Calculated properties

brownmillerite-type Ca2MnAlO5 (temperature: 1000) was studied in self-consistent phonons (a learned potential corrected by r²SCAN, on DFT's structure as the potential relaxed it when warm), where its vibrational entropy at 1000 K by SCPH in a potential corrected to r2SCAN equals 405.9 J/(mol K), its temperature from which it is stable by SCPH in a potential corrected to r2SCAN equals 0.0 K and its anharmonicity σ, without zero-point motion, at 1000 K by SCPH in a potential corrected to r2SCAN equals 0.38.